{"compound": "CdNiOS", "space_group": "P4/nmm", "method": "PBEsol+DMFT", "largest lasting magnetic moment of any d shell in the paramagnetic regime [μB]": 1.715, "maximum instantaneous local moment of a d shell [μB]": 1.787}